First-principles data

The (110) surface plane of Ir5MgW4 [P4/mmm] (slab thickness = 7.9 Å) was studied in r2SCAN+D3(BJ) (remark: doubtful: it includes the strain energy of another functional's geometry), where its surface energy equals 3.79 J/m2.
Within DFT (r2SCAN), CGaTi3 [P4/mbm] is found to have a colour CIELAB (L*) of 77, a colour CIELAB (a*) of -2, a colour CIELAB (b*) of -3 and a colour CIELAB (C*) of 4.
NiPt12In3 [P4/mmm] was studied in DFT (r2SCAN), where its states at the Fermi level equals 0.83 per eV per atom.
Ga5Pt2Sr [Immm] was studied in DFT (r2SCAN), where its field gradient Vzz (Sr) equals 7.10 ×10²¹ V/m², its field gradient's asymmetry (Sr) equals 0.22, its quadrupole coupling size (Sr) equals 52.4 MHz and its highest NQR line (Sr) equals 8.70 MHz.
Within r2SCAN+rVV10, AgBr6Pd2 [C2/c] is found to have a mean Bader charge (Ag) of 0.57 e, a mean Bader charge (Pd) of 0.52 e and a mean Bader charge (Br) of -0.27 e.
ordered Ba0.5Ca0.5Zn [P4/mmm] was studied in DFT (r2SCAN), where its interband ε2 (0.5 eV) equals 73, its interband ε2 (0.75 eV) equals 63, its interband ε2 (1 eV) equals 21, its interband ε2 (1.25 eV) equals 13, its interband ε2 (1.5 eV) equals 9.7 and its interband ε2 (2 eV) equals 10.
Within DFT (r2SCAN), TmRu3B2 [P6/mmm] is found to have an interband ε2 (0.5 eV) of 56, an interband ε2 (0.75 eV) of 42, an interband ε2 (1 eV) of 51, an interband ε2 (1.25 eV) of 47, an interband ε2 (1.5 eV) of 21 and an interband ε2 (2 eV) of 15.
Within DFT (r2SCAN), La2PtZnIn [P21/m] is found to have an absorption of a small sphere in water (400 to 700 nm) of 19 μm²/μm³ and an absorption of a small sphere in water (700 to 1350 nm) of 5.3 μm²/μm³.
The H_i–Al_Ti center in rutile O2Ti [P42/mnm] was studied in hybrid DFT (HSE06) (remark: sensitive to the host's soft mode), where its binding energy (positive if they attract) (Al_Ti(0) + H_i(+1) → Al_Ti–H_i(+1)) equals 0.08 eV, its binding energy (positive if they attract) (Al_Ti(-1) + H_i(+1) → Al_Ti–H_i(0)) equals 0.12 eV and its binding energy (positive if they attract) (Al_Ti(-1) + H_i(0) → Al_Ti–H_i(-1)) equals 0.13 eV.
Cu3Se2TaTe2 [Cmm2] was studied in r2SCAN and r2SCAN+rVV10 (remark: signs depend on the cell's orientation), where its electrons' part of the Pockels coefficient (r51) equals -1.73 pm/V, its electrons' part of the Pockels coefficient (r13) equals -1.61 pm/V, its electrons' part of the Pockels coefficient (r33) equals 1.21 pm/V, its electrons' part of the Pockels coefficient (r23) equals 0.68 pm/V and its electrons' part of the Pockels coefficient (r42) equals 0.67 pm/V.
MgScZrS4 [Imma] was studied in DFT (r2SCAN), where its states at the Fermi level per eV per atom of its element (Sc 3d) equals 0.61, its states at the Fermi level per eV per atom of its element (Zr 4d) equals 1.44 and its states at the Fermi level per eV per atom of its element (S 3p) equals 0.071.
Within DFT (r2SCAN), Y3Au4Sn4 [Immm] is found to have a permittivity at 633 nm (ε1) of 3.7 and a permittivity at 633 nm (ε2) of 23.